Computed values

According to r2SCAN meta-GGA, triclinic Pt4Zn7Ga (P-1, triclinic) has an E above hull of 95 meV atom⁻¹, a cohesive energy of 3.42 eV atom⁻¹, a total DOS at the Fermi energy of 0.26 per eV per atom, a bare linear specific-heat coefficient γ_b of 7.4 mJ/(mol K²), a volumetric mass density of 12.18 g/cc and a ΔE_f with SOC of -0.410 eV atom⁻¹.
According to r2SCAN meta-GGA, rhombohedral Zr6ON (R-3, rhombohedral) has an E above hull of 0.0 meV atom⁻¹, a cohesive energy of 6.50 eV atom⁻¹, a total DOS at the Fermi energy of 0.56 per eV per atom, a bare linear specific-heat coefficient γ_b of 10.56 mJ/(mol K²) and a volumetric mass density of 6.61 g/cc.
According to r2SCAN meta-GGA, orthorhombic La2Pt3Au4 (Fmmm, orthorhombic) has an E above hull of 3 meV atom⁻¹, a cohesive energy of 5.13 eV atom⁻¹, a total DOS at the Fermi energy of 0.40 per eV per atom, a bare linear specific-heat coefficient γ_b of 8.37 mJ/(mol K²), a volumetric mass density of 15.19 g/cc and a ΔE_f with SOC of -0.828 eV atom⁻¹.
According to r2SCAN meta-GGA, orthorhombic CaRhGa (Pnma, orthorhombic) has an E above hull of 34 meV atom⁻¹, a cohesive energy of 4.18 eV atom⁻¹, a total DOS at the Fermi energy of 0.41 per eV per atom, a bare linear specific-heat coefficient γ_b of 2.88 mJ/(mol K²) and a volumetric mass density of 6.12 g/cc.
At the r2SCAN meta-GGA level, tetragonal Fe4Ni15Pt (P4/mmm, tetragonal) shows an E above hull of 13 meV atom⁻¹, a cohesive energy of 4.82 eV atom⁻¹, a total DOS at the Fermi energy of 0.71 per eV per atom, a bare linear specific-heat coefficient γ_b of 33.6 mJ/(mol K²), a volumetric mass density of 9.75 g/cc and a ΔE_f with SOC of -0.114 eV atom⁻¹.
According to r2SCAN meta-GGA, CeUZn2Sb2O2 (P4mm) has an E above hull of 50 meV atom⁻¹, a cohesive energy of 4.62 eV atom⁻¹, a total DOS at the Fermi energy of 0.07 per eV per atom, a bare linear specific-heat coefficient γ_b of 1.20 mJ/(mol K²), a volumetric mass density of 7.90 g/cc and a ΔE_f with SOC of -1.707 eV atom⁻¹.
At the r2SCAN meta-GGA level, tetragonal CaRhZnSi2 (I-4m2, tetragonal) shows an E above hull of 61 meV atom⁻¹, a cohesive energy of 4.30 eV atom⁻¹, a total DOS at the Fermi energy of 0.50 per eV per atom, a bare linear specific-heat coefficient γ_b of 5.90 mJ/(mol K²) and a volumetric mass density of 5.21 g/cc.
At the r2SCAN meta-GGA level, orthorhombic Ni2CuIn (Pmmn, orthorhombic) shows an E above hull of 52 meV atom⁻¹, a cohesive energy of 3.96 eV atom⁻¹, a total DOS at the Fermi energy of 0.44 per eV per atom, a bare linear specific-heat coefficient γ_b of 4.16 mJ/(mol K²) and a volumetric mass density of 9.51 g/cc.
According to r2SCAN meta-GGA, tetragonal Pd7ZnSb2As2 (I4/mmm, tetragonal) has an E above hull of 99 meV atom⁻¹, a cohesive energy of 3.77 eV atom⁻¹, a total DOS at the Fermi energy of 0.36 per eV per atom, a bare linear specific-heat coefficient γ_b of 10.3 mJ/(mol K²), a volumetric mass density of 8.86 g/cc and a ΔE_f with SOC of -0.345 eV atom⁻¹.
According to r2SCAN meta-GGA, orthorhombic Ti3MoAl (Cmcm, orthorhombic) has an E above hull of 24 meV atom⁻¹, a cohesive energy of 4.92 eV atom⁻¹, a total DOS at the Fermi energy of 0.96 per eV per atom, a bare linear specific-heat coefficient γ_b of 11.25 mJ/(mol K²) and a volumetric mass density of 5.48 g/cc.
At the r2SCAN meta-GGA level, hexagonal WFeB4 (P-6m2, hexagonal) shows an E above hull of 113 meV atom⁻¹, a cohesive energy of 6.42 eV atom⁻¹, a total DOS at the Fermi energy of 0.22 per eV per atom, a bare linear specific-heat coefficient γ_b of 3.12 mJ/(mol K²), a volumetric mass density of 8.97 g/cc and a ΔE_f with SOC of -0.177 eV atom⁻¹.
At the r2SCAN meta-GGA level, tetragonal Sc3Ru2In (P4/mmm, tetragonal) shows an E above hull of 0.0 meV atom⁻¹, a cohesive energy of 5.16 eV atom⁻¹, a total DOS at the Fermi energy of 0.48 per eV per atom, a bare linear specific-heat coefficient γ_b of 6.84 mJ/(mol K²) and a volumetric mass density of 6.84 g/cc.
At the r2SCAN meta-GGA level, NiSn4 (Fddd) shows an E above hull of 105 meV atom⁻¹, a cohesive energy of 3.52 eV atom⁻¹, a total DOS at the Fermi energy of 0.43 per eV per atom, a bare linear specific-heat coefficient γ_b of 5.10 mJ/(mol K²), a volumetric mass density of 7.50 g/cc and a ΔE_f with SOC of 0.024 eV atom⁻¹.
At the r2SCAN meta-GGA level, tetragonal Ta2VW3 (P4/mmm, tetragonal) shows an E above hull of 70 meV atom⁻¹, a cohesive energy of 7.48 eV atom⁻¹, a total DOS at the Fermi energy of 0.79 per eV per atom, a bare linear specific-heat coefficient γ_b of 11.22 mJ/(mol K²), a volumetric mass density of 16.64 g/cc and a ΔE_f with SOC of -0.061 eV atom⁻¹.
According to r2SCAN meta-GGA, Sc6Ga5Al (Immm) has an E above hull of 58 meV atom⁻¹, a cohesive energy of 4.10 eV atom⁻¹, a total DOS at the Fermi energy of 0.40 per eV per atom, a bare linear specific-heat coefficient γ_b of 11.3 mJ/(mol K²) and a volumetric mass density of 4.77 g/cc.
According to r2SCAN meta-GGA, Sr4Pd5PtP6 (Immm) has an E above hull of 24 meV atom⁻¹, a cohesive energy of 4.37 eV atom⁻¹, a total DOS at the Fermi energy of 0.31 per eV per atom, a bare linear specific-heat coefficient γ_b of 11.7 mJ/(mol K²), a volumetric mass density of 6.88 g/cc and a ΔE_f with SOC of -1.006 eV atom⁻¹.